DFT results

## Rb6BrCl5 (#12)
r²SCAN+rVV10 results
average Rb Bader charge: 0.85 e
average Br Bader charge: -0.83 e
average Cl Bader charge: -0.85 e